Computed values

monoclinic ZrWSe4 (P2/m) by r²SCAN+rVV10 → unit cell volume 135.4 Å³, number of formula units Z 1
rhombohedral CdZn2O3 (R3) by DFT-PBE → unit cell volume (hexagonal axes) 498.1 Å³, number of atoms in the cell 36
CaYAgGe (C2/m) by MACE-MPA-0 (machine-learned potential) → cell volume V (Z = 4) 401.6 Å³
In4GaAlNP5 (Cm) by r²SCAN0 → volume of the unit cell (Z = 2) 521.9 Å³
orthorhombic CaSrHf2O6 (Amm2) by SevenNet-l3i5 (machine-learned potential) → unit cell volume (20 atoms) 282.8 Å³, volume per atom 14.14 Å³
monoclinic SrLaZn2Si2 (C2/m) by DFT-r2SCAN → volume of the conventional unit cell (Z = 8) 1109 Å³
trigonal Sc2VN3 (P-3m1) by r²SCAN+D3(BJ) → unit-cell volume (6 atoms) 60.81 Å³, volume per atom 10.13 Å³
tetragonal YMnBi2 (I4/mmm) by DFT-PBE → unit cell volume 417.5 Å³, number of formula units Z 4